DFT results

According to r2SCAN, SnS:Na (N_Na = 10^19.08 cm⁻³, T_growth = 310 °C, anion share = 1) (remark: an upper limit) has a log10 of the compensating charge concentration in cm⁻³ of 12.
According to r²SCAN, RhPdSi2 [P21/m] has a mass density of 7.72 g cm⁻³, an energy relative to competing phases of 8 meV per atom, a crystal binding energy relative to isolated atoms of 5.42 eV per atom and a Fermi-level density of states of 0.21 per eV per atom.
At the DD-r2SCANH with spin-orbit coupling level, Dion–Jacobson RbSr2Ta3O10 shows a theoretical band gap of 4.7 eV.
According to GGA-PBE, PbCdSe2 [R-3m] has a bulk modulus K of 54 GPa.
At the PBE+D3(BJ) level, ordered AlAs0.8Sb0.2 [#119] (-1% (001) biaxial strain) shows a theoretical band gap of 1.1 eV.
According to SevenNet-l3i5+D3(BJ) (machine-learned potential), CeCuGeH [#164] (keeping the CeCuSnH lattice) has an elastic stiffness constant C44 of 31.92 GPa, a ν_H of 0.264, a v_L (polycrystal) of 3.743 km/s, a S-wave velocity of the polycrystalline material of 2.119 km/s and an elastic-constant Debye temperature T_D of 271.1 K.
According to LAK, antifluorite Na2O (uniaxially strained by -2% along [001]) has a strain energy of 1.635 meV per atom and a uniaxial stress σ (positive in tension) of -2.204 GPa.
According to GGA-PBEsol, AgTaO3 [#148] has a ΔH_f of -2.0 eV per atom.
According to r²SCAN, RuIrSi2 [#4] has a ΔH_f of -0.6 eV per atom.
According to GGA-PBE, LaAlSi [#109] has a magnetization M of 0.0 Bohr magnetons per atom.
At the r²SCAN level, RbCdHfF7 [#63] shows a mass density of 5.28 g cm⁻³, an energy relative to competing phases of -4 meV per atom and a crystal binding energy relative to isolated atoms of 4.89 eV per atom.
At the r2SCAN+rVV10 level, OsF4 [#43] shows a mass density of 6.98 g cm⁻³, an energy relative to competing phases of 93 meV per atom and a crystal binding energy relative to isolated atoms of 4.20 eV per atom.